Calculated properties

WZr$_{3}$N$_{6}$ (Cmc2$_{1}$)
functional: r2SCAN
√⟨u_a²⟩ of Zr at 298 K: 0.059 angstrom
√⟨u_b²⟩ of Zr at 298 K: 0.064 angstrom
rms displacement of Zr along c at 298 K: 0.059 angstrom
√⟨u_a²⟩ of W at 298 K: 0.058 angstrom
√⟨u_b²⟩ of W at 298 K: 0.053 angstrom
rms displacement of W along c at 298 K: 0.049 angstrom

CaRb$_{2}$H$_{4}$ (I4/mmm)
functional: r2SCAN
rms displacement of Rb along c at 298 K: 0.147 angstrom
rms thermal displacement of Rb atoms normal to the c axis at 298 K: 0.163 angstrom
rms displacement of Ca along c at 298 K: 0.127 angstrom
rms thermal displacement of Ca atoms normal to the c axis at 298 K: 0.109 angstrom
rms displacement of H along c at 298 K: 0.206 angstrom
rms thermal displacement of H atoms normal to the c axis at 298 K: 0.215 angstrom

TiMgF$_{6}$ (R$\bar{3}$)
functional: r2SCAN
rms displacement of Mg along c at 298 K: 0.084 angstrom
rms thermal displacement of Mg atoms normal to the c axis at 298 K: 0.086 angstrom
rms displacement of Ti along c at 298 K: 0.076 angstrom
rms thermal displacement of Ti atoms normal to the c axis at 298 K: 0.078 angstrom
rms displacement of F along c at 298 K: 0.121 angstrom
rms thermal displacement of F atoms normal to the c axis at 298 K: 0.118 angstrom

RhZnY$_{2}$O$_{6}$ (P2$_{1}$/c)
functional: r2SCAN
√⟨u_a²⟩ of Y at 298 K: 0.073 angstrom
√⟨u_b²⟩ of Y at 298 K: 0.063 angstrom
rms displacement of Y along c at 298 K: 0.075 angstrom
√⟨u_a²⟩ of Zn at 298 K: 0.077 angstrom
√⟨u_b²⟩ of Zn at 298 K: 0.073 angstrom
rms displacement of Zn along c at 298 K: 0.071 angstrom

CoBiSbO$_{6}$ (P4$_{2}$nm)
functional: r2SCAN+U
rms displacement of O along c at 298 K: 0.067 angstrom
rms thermal displacement of O atoms normal to the c axis at 298 K: 0.088 angstrom

WFe$_{2}$Ba$_{3}$O$_{9}$ (P$\bar{3}$m1)
functional: r2SCAN+U
rms displacement of O along c at 298 K: 0.083 angstrom
rms thermal displacement of O atoms normal to the c axis at 298 K: 0.082 angstrom

PbCs$_{2}$O$_{2}$ (P$\bar{1}$)
functional: r2SCAN+rVV10
√⟨u_a²⟩ of O at 298 K: 0.133 angstrom
√⟨u_b²⟩ of O at 298 K: 0.156 angstrom
rms displacement of O along c at 298 K: 0.150 angstrom

SnCr$_{2}$SrO$_{6}$ (R3)
functional: r2SCAN+U
rms displacement of O along c at 298 K: 0.075 angstrom
rms thermal displacement of O atoms normal to the c axis at 298 K: 0.070 angstrom